[r²SCAN+rVV10] K2CeYSe4 [P2/m]: electron effective mass along the b axis = 1.9 m_e, electron effective mass along an axis tilted 7 degrees from [101] = 2.0 m_e, electron effective mass along an axis tilted 3 degrees from [101̄] = 2.4 m_e
[r²SCAN+rVV10] C8H12ClCu [P-1]: electron effective mass along an axis tilted 28 degrees from [101] = 1.5 m_e, electron effective mass along an axis tilted 13 degrees from [101̄] = 7.2 m_e, effective electron mass at 8° to the b* axis = 19 m_e
[r²SCAN] Sn7GeO16 [Immm]: electron effective mass m_e* along the c direction = 0.20 m_e, electron mass parallel to the a-axis = 0.24 m_e, electron effective mass along the b axis = 0.24 m_e
[r²SCAN+rVV10] monoclinic C₈H₁₂CuN₄O₆V₂ [#14]: electron effective mass m_e* along the c direction = 28 m_e